Computed values

We ran rVV10 on triclinic C28H24N2O4Te4 (P-1, No. 2) and found that its formation enthalpy is -0.1 eV atom⁻¹. We ran r²SCAN+rVV10 on amorphous germanium-silicon-selenium (5 at.% Ge, 15 at.% Si and 80 at.% Se) (remark: a learned potential made the glass; its conductivities tend to be high) and found that its minimum thermal conductivity κ_min at 300 K from the Cahill model is 0.23 W/mK, its high-temperature minimum thermal conductivity (Cahill model) is 0.24 W/mK, its speed of sound (longitudinal) is 2.04 km s⁻¹ and its shear wave velocity is 1.09 km s⁻¹. We ran r²SCAN+rVV10 on triclinic C10H18CuN6S2 (P-1, No. 2) and found that its mh* (12° from b) is 14 m_e. We ran r²SCAN on Lu2O2(CO3) (Cmcm) and found that its principal EFG component Vzz at the Lu site is -6.86 ×10²¹ V/m², its electric field gradient asymmetry η at the lutetium nucleus is 0.69, its magnitude of the Lu quadrupole coupling constant is 579 MHz, its highest Lu NQR frequency is 118 MHz, its principal EFG component Vzz at the C site is 2.90 ×10²¹ V/m² and its electric field gradient asymmetry η at the carbon nucleus is 0.22. When monoclinic SSeSn (C2/m, No. 12) (absolute temperature 600 K) is calculated with r²SCAN+rVV10, the frequency ω at which the normalized cumulative κL of 100 nm grains reaches 50% is 62 cm^-1 and the frequency ω at which the normalized cumulative κL of 100 nm grains reaches 90% is 118 cm^-1. We ran r²SCAN + spin-orbit coupling on CaN2Br2 (C2/m) and found that its spin splitting of the valence band is 0.00 meV, its valence-band spin-splitting coefficient α is 0.00 eV Å, its spin splitting of the conduction band is 0.00 meV and its spin-splitting parameter α of the conduction band is 0.00 eV Å. When a neutral missing barium atom (site 1 of 2) in orthorhombic Ba3O9PbTi2 (Amm2, No. 38) (30 atoms/cell) is calculated with r²SCAN (remark: doubtful), the calculated largest eigenvalue gap in the neighborhood of the Fermi level is 0.338 eV. We ran r²SCAN + spin-orbit coupling on holes in NaBaPdH3 (P63/mmc) and found that its Seebeck coefficient S at T = 600 K and doping concentration 1e+18 cm⁻³ is 664 μV K⁻¹, its Seebeck coefficient S at T = 600 K and doping concentration 1e+19 cm⁻³ is 466 μV K⁻¹, its Seebeck coefficient S at T = 600 K and doping concentration 1e+20 cm⁻³ is 271 μV K⁻¹ and its Seebeck coefficient S at T = 600 K and doping concentration 1e+21 cm⁻³ is 98 μV K⁻¹. We ran r²SCAN+rVV10 on C10H9ClO3 (P-1) and found that its effective mass mn* for electrons 19° away from the a axis is 2.1 m_e, its electron effective mass along a direction 8° from [11−1] is 8.5 m_e and its conduction-band effective mass 27° off the ac-plane normal is 28 m_e. When rhombohedral Br8Ca3Mn (R-3m, No. 166) is calculated with HSE06, the calculated monolayer band gap is 5.03 eV. When interstitial S in Zr8CO3 (C2/m) is calculated with r²SCAN, the change in cell volume induced by one extra sulfur atom is 17.2 Å³ and the S-induced change in net cell magnetic moment (one atom added) is 0.00 μ_B. We ran r²SCAN + spin-orbit coupling on CuPSe4 (C2/c) (remark: The undoped crystal's own electrons and holes change the coefficient by 10 μV/K or more up to 10¹⁸ per cm³ at 600 K and up to 10²⁰ at 900 K, and the second set's often at heavier doping and lower temperature too. Those values, of which some even have their sign reversed, hang on the gap, and on giving electrons and holes the same relaxation time. r2SCAN usually makes a gap too narrow. HSE06 gives these bands a gap of 1.24 eV) and found that its Seebeck coefficient along the most conductive principal axis at 600 K without doping is -604 μV K⁻¹, its Seebeck coefficient along the most conductive principal axis at 900 K without doping is -428 μV K⁻¹, its thermoelectric power of the undoped crystal along its second-best conducting axis at 600 K is -321 μV K⁻¹, its thermoelectric power of the undoped crystal along its second-best conducting axis at 900 K is -259 μV K⁻¹, its undoped Seebeck coefficient along the third-best conducting direction at 600 K is 246 μV K⁻¹ and its undoped Seebeck coefficient along the third-best conducting direction at 900 K is 201 μV K⁻¹. We ran r²SCAN + spin-orbit coupling on cubic CuPF6 (copper(I) hexafluorophosphate) (Fm-3m, No. 225) and found that its spin splitting of the valence band is 0.00 meV, its valence-band spin-splitting coefficient α is 0.00 eV Å, its spin splitting of the conduction band is 0.00 meV and its spin-splitting parameter α of the conduction band is 0.00 eV Å. We ran EAM (force field) on tetragonal CuMoTi (P4/nmm, No. 129) ((100) in-plane biaxial strain of -1.5%) and found that its strain energy Es is 4.210 meV per atom and its average of the two in-plane principal stresses (tension taken as positive) is -2.967 GPa. We ran r²SCAN on the orthorhombic Al3In2P5 (310) surface (Cmc21, No. 36) and found that its surface energy is 0.8 J m-2. When trigonal MgTe5Zn4 (P3m1, No. 156) is calculated with r²SCAN+rVV10, the phonon cut-off frequency ν_max is 304 cm^-1, the ⟨ωph⟩ is 135 cm^-1, the Debye temperature θD from the average phonon frequency is 258 K, the largest gap in the phonon spectrum is 58 cm^-1, the zero-point energy is 25.0 meV per atom and the cV(298 K) is 0.258 J/(g K). When Y2ScIn (P4/mmm) is calculated with r²SCAN, the ρλ along the worst axis is 25.8 ×10⁻¹⁶ Ω m² and the spin polarisation of the current is 25 %. When BaGa3 (P63/mmc) is calculated with r²SCAN, the closest Ga–Ga contact distance is 2.76 Å and the shortest Ba–Ga bond length is 3.45 Å. When orthorhombic C4HfWZr2 (Pmmm, No. 47) (fixed HfWTi2C4 cell) is calculated with AM05, the average DOS within approximately ±0.2 eV of the Fermi level is 0.298 states/eV per atom. We ran r²SCAN+rVV10 on Cmcm Pd3Te2(010) on P4/nmm CaHBr(001) (remark: this method failed a lab check: work of separation) and found that its work of separation is 0.44 J m-2. When P42/mnm MoO2(100) on Fd-3m NdPt2(111) is calculated with r²SCAN+rVV10, the work of separation is 2.93 J m-2, the shortest interatomic distance across the interface is 2.27 Å and the work function difference (MoO2 minus NdPt2) is 2.53 eV. We ran r²SCAN+U on cubic EuH6MgRu (F-43m, No. 216) and found that its TC is 16 K, its magnon band width is 2.0 meV, its spin wave stiffness D is 6.0 meV Å² and its exchange stiffness constant Aex is 0.19 pJ/m. We ran r²SCAN on tetragonal Al3MgPd4Sr2 (P-4m2, No. 115) and found that its ρλ along the worst axis is 22.6 ×10⁻¹⁶ Ω m². When LiPmPtSn (F-43m) is calculated with r²SCAN, the per-atom electron population of the occupied Sn(5p) states is 3.1 and the Sn 5p-band center vs. VBM (occupied states) is -2.47 eV. When cubic AuCoV6 (Pm-3, No. 200) is calculated with r²SCAN, the colour parameter L* is 85, the CIELAB red-green coordinate a* is -1, the colour coordinate b* is 6 and the chroma C* is 6. When tetragonal K2MnO7V2 (P-421m, No. 113) is calculated with r²SCAN+U, the formation enthalpy is -2.4 eV atom⁻¹. We ran r²SCAN on In4SiS3 (Fmmm) and found that its cell parameter a is 7.901 Å, its cell parameter along the b axis is 7.902 Å, its cell length c is 11.18 Å, its volumetric mass density is 5.554 g/cm^3 and its mean nearest-neighbour (NN) spacing is 2.771 Å. When tetragonal AsCdRb (P4/nmm, No. 129) is calculated with HSE06, the calculated smallest direct gap is 0.90 eV. We ran r²SCAN on stannite Cu2SiTe4Zn and found that its εs is 13. We ran HSE06 on rhombohedral AsBiLaY (R3m, No. 160) and found that its bandgap calculated with spin–orbit coupling (SOC) is 0.00 eV. We ran PBEsol on Pd2AuZn (P4/mmm) and found that its incompressibility is 174 GPa. When rhombohedral Na4NpS8Y3 (R-3m, No. 166) is calculated with r²SCAN, the electron effective mass for density of states calculations is 0.82 m_e, the 300 K effective density of conduction-band states NC is 1.9e+19 cm^-3, the E(next same-spin CB) − E(lowest CB) is 0.00 eV, the energy distance to the bottom of the conduction band of opposite spin is 0.14 eV, the valence-band hole effective mass is 2.1 m_e and the effective hole mass for density of states calculations is 4.0 m_e.